Simulation summary

At the DFT-HSE06 level, BaAlZn2 (Fm-3m) (remark: doubtful) shows a N(E) within ~0.2 eV of EF of 0.292 states/eV per atom. At the DFT-r2SCAN level, AlIrRuSc (F-43m, cubic) shows a DOS at EF of 0.63 per eV per atom.